First-principles data

hexagonal Hf2PTe (P6_3/mmc) by DFT-r2SCAN => interband ε2 (0.5 eV) 10, interband ε2 (0.75 eV) 24, interband ε2 (1 eV) 29, interband ε2 (1.25 eV) 31, interband ε2 (1.5 eV) 20, interband ε2 (2 eV) 10
monoclinic Cu2Se2SiTe2Zn (C2), Co-for-Zn substitution by the study of a defect (r²SCAN, against HSE06's band edges) => defect's formation energy in mid-gap, under the growth that favours it 0.54 eV
a-In–Si–O (35.3 at.% In, 3.9 at.% Si and 60.8 at.% O) by DFT-r2SCAN (remark: a learned potential made the glass) => static dielectric constant 15.937
hexagonal Pd5Ti4 (P6_3/mcm) by DFT-r2SCAN => mean Bader charge (Ti) 1.36 e, mean Bader charge (Pd) -1.08 e